Calculated properties

Crystal & Space group & Functional & Result \\
\hline
Ge3C & P3m1, no. 156 & PBEsol & cell volume V 136.7 Å³; number of formula units Z 2; volume per atom 17.09 Å³ \\
Ru2CaSrSi2 & P4mm, no. 99 & PBEsol & volume of the unit cell (6 atoms) 125.8 Å³ \\
PtZr3 & Pm-3n, no. 223 & PBEsol & volume of the conventional unit cell (8 atoms) 156.2 Å³ \\
β-AlCo & - & PBEsol & volume of the unit cell (2 atoms) 22.50 Å³ \\
PdKRbCl4 & Pmmm, no. 47 & AM05 & cell volume V 219.9 Å³; number of formula units Z 1 \\
Pd2CoSe2 & Ibam, no. 72 & r²SCAN & cell volume 320.2 Å³; number of atoms in the cell 20 \\
GdCuSn & P63mc & r²SCAN & unit cell volume 131.8 Å³; number of atoms in the cell 6; volume per atom 21.97 Å³ \\
rock-salt GaN & Fm-3m, no. 225 & PBE & unit cell volume 78.04 Å³; number of atoms in the cell 8; volume per atom 9.755 Å³ \\
AgCu2Sr3As3 & R32, no. 155 & BEEF-vdW & unit-cell volume (hexagonal axes, Z = 3) 661.6 Å³ \\
PtRu7 & Fmm2, no. 42 & GFN1-xTB (tight binding) & unit-cell volume (32 atoms) 464.8 Å³; volume per atom 14.53 Å³ \\
KCN & Pmmn, no. 59 & r²SCAN+rVV10 & cell volume V 131.5 Å³; number of atoms in the cell 6; volume per atom 21.92 Å³ \\
face-centered cubic Au & - & AM05 & volume of the conventional unit cell (4 atoms) 67.69 Å³; volume per atom 16.92 Å³ \\
In3GaAl4SbAs7 & Pm & vdW-DF2 & unit-cell volume (16 atoms) 457.6 Å³ \\
W2Zr3 & I4/mmm, no. 139 & PET-OMat-S (machine-learned potential) & unit cell volume 198.5 Å³; number of formula units Z 2 \\
ReNb3S8 & R3m, no. 160 & PBE+D3(BJ) & cell volume (hexagonal axes, Z = 3) 643.9 Å³ \\
Ca2Pt2Ga & Immm & r²SCAN & unit-cell volume (10 atoms) 211.2 Å³; volume per atom 21.12 Å³ \\
Co3Pd & Pmmm, no. 47 & EAM (force field) & conventional cell volume (4 atoms) 49.02 Å³ \\
Pd8Hf & I4/mmm, no. 139 & PBEsol & conventional cell volume 269.6 Å³; number of atoms in the cell 18 \\
Hf5Y2O13 & P1, no. 1 & PBE & cell volume V (Z = 1) 241.8 Å³ \\
NbC & P-62m & TM & unit cell volume (6 atoms) 72.12 Å³ \\
RuV3 & Pm-3n, no. 223 & LAK & cell volume V (Z = 2) 110.9 Å³; volume per atom 13.87 Å³ \\
FeCu2OCl2 & Cmc2_1, no. 36 & r²SCAN+U & conventional cell volume (24 atoms) 405.1 Å³ \\
zinc-blende BP & - & PBE+D3(BJ) & volume of the conventional unit cell (8 atoms) 91.45 Å³ \\
Be4CsP3 & P4/mmm, no. 123 & mBEEF & unit cell volume 137.8 Å³; number of formula units Z 1; volume per atom 17.22 Å³ \\